Na<sub>2</sub>Ir(OH)<sub>6</sub> (P-1, no. 2) by r2SCAN+rVV10 => unit-cell volume 133.0 Å³, number of formula units Z 1
TiRu<sub>2</sub>IrO<sub>8</sub> (P2/m, no. 10) by PBE => unit cell volume 129.4 Å³, number of atoms in the cell 12, volume per atom 10.79 Å³